Calculations on C4 Ga2 Nb9 Zn3 (No. 187) with r²SCAN yield a magnetic moment per atom of 0.00 μB per atom.
Calculations on the N–S complex (N_Si–S_Si) in silicon (Si) with r²SCAN yield a (+/0) level relative to the valence band maximum of 0.70 eV.